Calculated properties

r2SCAN+rVV10 with HSE06 band edges predicts that C on As's site in chalcopyrite MgSnAs2 (I-42d) (in the growth that favours it most) has a formation energy at the VBM for charge state 0 of 3.40 eV and a formation energy at the VBM for charge state -1 of 3.43 eV. DFT (r2SCAN) gives KPuP$_{2}$O$_{8}$ (C2/m) a hole effective mass along b of 1.8 mₑ and a hole effective mass at 16° from [10$\bar{1}$] of 3.7 mₑ. r2SCAN+rVV10 predicts that TaSc$_{2}$S$_{5}$ (P$\bar{1}$) has a ΔE$_{f}$ of -1.80 eV per atom. DFT-PBEsol gives $\mathrm{Ag_{Zn}}^{0}$ (site 3 of 3) in Ga$_{3}$Zn$_{4}$AgSr$_{2}$ (P$\bar{4}$m2) (30-atom host supercell) an average DOS within approximately ±0.4 eV of the Fermi level of 0.424 states/eV per atom. CAM-B3LYP predicts that PdPt$_{5}$S$_{12}$ (C2/m) (uniaxial strain ε = +1.6% along [100]) has a calculated E$_{g}$ of 3.54 eV. r2SCAN with HSE06 band edges predicts that F vacancy in SmOF (R-3m) (remark: further charges may be stable) has an E$_{ZPL}$ (hole capture, initial charge 0) of 4.71 eV. DFT (r2SCAN) predicts that Hf4IrGa3 (Pmm2) has a number of electrons in occupied 5d states per Hf atom of 3.0, a band center ε_5d − E$_{F}$ of occupied Hf states of -2.18 eV, a number of electrons in occupied 5d states per Ir atom of 7.9, a band center ε_5d − E$_{F}$ of occupied Ir states of -3.34 eV, a number of electrons in occupied 4s states per Ga atom of 1.0 and a band center ε_4s − E$_{F}$ of occupied Ga states of -7.05 eV. r2SCAN+rVV10 predicts that AgCuGeTe3 (P21/m) has a net spin moment of 0.00 μB per atom. r2SCAN+rVV10 shifted to the HSE06 gap predicts that Ga$_{2}$Te$_{3}$ (Imm2) has a static refractive index n(0) of 3.05, a clamped-ion dielectric permittivity ε(∞) of 9.33, a refractive index at 589 nm of 3.53, a long-wavelength Δn of 0.093, a 589 nm birefringence of 0.576 and a photon energy hν at the 1 per micron onset of direct absorption of 1.29 eV. r2SCAN+rVV10 predicts that Na$_{2}$SbAsSe$_{4}$ (P$\bar{1}$) has a compression modulus of 20 GPa. DFT (r2SCAN) gives Fe$_{2}$Ba$_{3}$O$_{5}$Te (P4/mmm) (at a temperature of 300 K) a cubic anharmonic force as a percentage of the harmonic force at classical thermal displacements of 16, a 100 × τ$_{4ph}$⁻¹/τ$_{total}$⁻¹ for heat-carrying modes of 7 and a percentage contribution of tunneling to thermal conductivity of 14. DFT (r2SCAN) gives Al$_{3}$CoLu$_{2}$ (P6$_{3}$/mmc) a net spin moment of 0.00 μB per atom. DFT (r2SCAN) predicts that the (110) surface of MgRh2In (Fm-3m) (6.6 Å film) (remark: doubtful) has an average DOS within approximately ±0.2 eV of the Fermi level of 0.615 states/eV per atom. hybrid DFT (HSE06) predicts that KCuTiS3 (P21/m) has a calculated E$_{g}$ of 0.93 eV. PBEsol+DMFT predicts that $\mathrm{Cr_{Ti}}^{0}$ in Hf$_{2}$TiCr$_{2}$N$_{5}$ (R$\bar{3}$m) (40-atom host supercell) has a highest long-lived on-site d-electron moment in the paramagnetic (PM) phase of 2.698 Bohr magnetons and an instantaneous d-shell moment (maximum over sites) of 2.991 Bohr magnetons. DFT (r2SCAN) gives Ga$_{3}$Hg$_{4}$MgCa$_{2}$ (P$\bar{4}$m2) a ΔE$_{f}$ of -0.34 eV per atom.